{"formula": "O6 Sc1 Y3", "sg": "R-3, rhombohedral", "case": "H_i center", "xc": "hybrid DFT (HSE06)", "remark": "further charges may be stable", "(1+/1-) thermodynamic transition level above the valence band edge [eV]": 3.79, "(1+/1-) thermodynamic transition level below the conduction band edge [eV]": 2.40}
{"formula": "monoclinic RbTaO3", "case": "N_O center, site 4i at 0.12 0 0.45", "xc": "r2SCAN with HSE06 band edges", "remark": "further charges may be stable", "ZPL energy for electron capture by the 0 charge state [eV]": 3.20, "Franck-Condon shift dFC for capture of an electron by a center of charge 0 [eV]": 1.41, "average phonon energy ⟨ħω⟩ for electron trapping at a defect of charge 0 [meV]": 57, "lower bound on the Huang–Rhys factor S for electron capture in charge state 0": 24.9, "classical barrier height Eb for radiationless electron capture at defect charge 0 [eV]": 0.57, "peak photon energy emitted if electron capture by the 0 charge state is radiative [eV]": 1.79}
{"formula": "Ni3Sn4 (001) (C2/m) on a ScAlN2 (110) (Pmc21) [wurtzite (10-10)] substrate", "xc": "r2SCAN+rVV10", "remark": "this method failed a lab check: work of separation", "interfacial work of separation [J/m2]": 1.48}
{"formula": "Ba2 Cu2 F7", "sg": "P-1, triclinic", "xc": "hybrid DFT (HSE06)", "calculated lowest direct bandgap [eV]": 0.72}
{"formula": "Ba4AgZn", "sg": "P4/mmm", "xc": "r2SCAN+rVV10", "Ba 5d PDOS at EF (states/eV/Ba atom)": 1.04, "Ag 4d PDOS at EF (states/eV/Ag atom)": 0.041, "Zn 3d PDOS at EF (states/eV/Zn atom)": 0.007}
{"formula": "Ce1 O6 Sr2 U1", "sg": "P21/c, monoclinic", "xc": "r2SCAN+U", "number of electrons in occupied 5f states per U atom": 2.6, "centre of gravity of the occupied U 5f states with respect to the top of the valence band [eV]": -3.13, "number of electrons in occupied 2p states per O atom": 4.9, "centre of gravity of the occupied O 2p states with respect to the top of the valence band [eV]": -4.37}
{"formula": "Al1 As1 In1 Sb1", "sg": "Pmmn, orthorhombic", "case": "(100) facet, 22.5 Å film", "xc": "HISS", "remark": "doubtful", "electronic density of states near the Fermi level (within about 0.2 eV) [states/eV per atom]": 0.285}
{"formula": "Co0.5Mg0.5CrO4", "sg": "Cmcm, orthorhombic", "case": "configurationally random alloy", "xc": "r2SCAN+U", "ΔE_mix [meV/atom]": 0.1, "ΔH_mix/[x(1 − x)] [eV per shared site]": 0.003, "net spin moment ms [Bohr magnetons per atom]": 0.00, "theoretical density [g/cm^3]": 3.65, "volume expansion relative to Vegard's rule [%]": -0.1}
{"formula": "Nb4 S8 V1", "sg": "P63/mmc, hexagonal", "case": "neutral v_V center, V-rich", "xc": "DFT (r2SCAN)", "formation energy without structural relaxation [eV]": 3.40, "Δμ_tot [Bohr magnetons]": -2.3}
{"formula": "Cu3 S2 Te2 Ti1", "sg": "Cmm2, orthorhombic", "xc": "DFT (r2SCAN)", "electric field gradient Vzz at S [×10²¹ V/m²]": -6.64, "EFG asymmetry (S)": 0.48, "S quadrupolar coupling constant CQ (absolute value) [MHz]": 11.1, "highest ν_NQR(S) [MHz]": 5.78}
{"formula": "Al1 Lu1 O3", "sg": "Imma, orthorhombic", "case": "(121) facet, terminated by 2 O over O", "xc": "DFT (r2SCAN)", "surface energy γ [J/m2]": 1.50}
{"formula": "Pd1 S6 Ta2", "sg": "C2/m, monoclinic", "case": "p-type carriers", "xc": "HSE06 + spin-orbit coupling", "max. power factor/τ (T = 300 K) [×10¹⁰ W/(m K² s)]": 9.9, "max. power factor/τ (T = 600 K) [×10¹⁰ W/(m K² s)]": 24, "max. power factor/τ (T = 900 K) [×10¹⁰ W/(m K² s)]": 34}
{"formula": "Au1 Hf1 Sc1 Zn1", "sg": "P4mm, tetragonal", "xc": "AM05", "E_f [eV atom⁻¹]": -0.46}
{"formula": "CdGa4Sb4Se", "sg": "R3m", "xc": "r2SCAN+rVV10", "lattice vibrational free energy at 50 K [meV/atom]": 25, "lattice vibrational free energy at 100 K [meV/atom]": 19, "lattice vibrational free energy at 298 K [meV/atom]": -40, "lattice vibrational free energy at 600 K [meV/atom]": -192, "lattice vibrational free energy at 1000 K [meV/atom]": -454}
{"formula": "CaHfS3", "sg": "Pnma", "case": "Ca on Hf's site", "xc": "r2SCAN with HSE06 band edges", "remark": "further charges may be stable", "(1-/2-) thermodynamic transition level above the valence band edge [eV]": 0.38, "(1-/2-) thermodynamic transition level below the conduction band edge [eV]": 1.96}
{"formula": "Ag1 K2 S4 V1", "sg": "Fddd, orthorhombic", "xc": "B3LYP", "calculated energy gap [eV]": 2.73}